Calculated properties

With HSE06, we obtain for ilmenite AgSbO3 (No. 148) a cell volume V (hexagonal axes) of 419.4 Å³ and a number of formula units Z of 6.

Calculations on YTe2 (No. 164) with r2SCAN+D4 yield a unit cell volume (3 atoms) of 105.2 Å³.